In$_2$Sb$_3$O$_{10}$ (No. 113); PBEsol; total spin moment 0.00 μB per formula unit
TiCoIrCu (No. 93); r2SCAN (remark: another spin order may be lower); magnetic moment 1.12 μB/formula unit
CsSiPTe (No. 2); r2SCAN+rVV10; net magnetic moment per formula unit 0.00 μB
Ni$_2$MnAl (No. 225); r2SCAN; total magnetic moment per formula unit 4.79 μB
Cu$_2$ZnO$_4$ (No. 141); r2SCAN+U+rVV10; magnetic moment per formula unit 0.00 μB
KInS$_2$ (No. 166); r2SCAN; net moment 0.00 μB/formula unit
MnFeCo (I4mm); BLYP (remark: doubtful); total spin moment 1.41 μB per formula unit
NaPd$_2$S$_3$ (No. 186); r2SCAN+rVV10; total spin moment 0.00 μB/formula unit
YNiIr$_2$B$_2$ (No. 65); r2SCAN; net magnetic moment per formula unit 0.00 μB
Ir4Co5 (I4/mmm); HSE06; total magnetic moment 9.02 μB per formula unit
CeY$_3$S$_6$ (No. 11); r2SCAN (remark: other calculations of this phase find no net moment); total magnetic moment 1.0 μB/formula unit
CaCuF$_5$ (No. 14); r2SCAN; net moment 0.00 μB/formula unit